DFT results

Ga2AlTe3 (C2/m) by G0W0 from HSE06 with spin-orbit coupling => inversion energy by G0W0 (negative if inverted) 1.96 eV, margin of the class by G0W0 1.96 eV
CsHgTe (Immm) by G0W0 from HSE06 with spin-orbit coupling => inversion energy by G0W0 (negative if inverted) 1.49 eV, margin of the class by G0W0 1.49 eV